DFT results

- melt-quenched amorphous HfO2-ZrO2 (34 mol% ZrO2, balance HfO2): r²SCAN+rVV10 (remark: a learned potential made the glass) mean Born charge (Hf) 5.00 e, mean Born charge (O) -2.52 e, mean Born charge (Zr) 5.14 e
- melt-quenched amorphous Ta2O5–Y2O3–HfO2 (52.3 mol% Ta2O5, 27.9 mol% Y2O3, 19.8 mol% HfO2): r²SCAN+rVV10 (remark: a learned potential made the glass) mean Born charge (Hf) 5.21 e, mean Born charge (O) -2.44 e, mean Born charge (Ta) 5.85 e, mean Born charge (Y) 4.05 e
- melt-quenched amorphous ZnO–WO3–GeO2 (68 mol% ZnO, 20 mol% WO3, 12 mol% GeO2): r²SCAN+rVV10 (remark: a learned potential made the glass) mean Born charge (Ge) 3.34 e, mean Born charge (O) -1.95 e, mean Born charge (W) 5.27 e, mean Born charge (Zn) 2.26 e
- melt-quenched amorphous In2O3–ZnO–WO3 (69.5 mol% In2O3, 20.3 mol% ZnO, 10.2 mol% WO3): r²SCAN+rVV10 (remark: a learned potential made the glass) mean Born charge (In) 3.29 e, mean Born charge (O) -2.16 e, mean Born charge (W) 5.82 e, mean Born charge (Zn) 2.13 e
- melt-quenched amorphous Ge20Sb26Se54 (at.%): r²SCAN+rVV10 (remark: a learned potential made the glass) mean Born charge (Ge) 2.29 e, mean Born charge (Sb) 2.44 e, mean Born charge (Se) -2.04 e
- melt-quenched amorphous Si0.66La0.34O1.45N0.26: r²SCAN+rVV10 (remark: a learned potential made the glass) mean Born charge (La) 3.99 e, mean Born charge (N) -2.35 e, mean Born charge (O) -2.00 e, mean Born charge (Si) 3.23 e
- melt-quenched amorphous SiO2–CaO (87 mol% SiO2, 13 mol% CaO): r²SCAN+rVV10 (remark: a learned potential made the glass) mean Born charge (Ca) 2.29 e, mean Born charge (O) -1.64 e, mean Born charge (Si) 3.18 e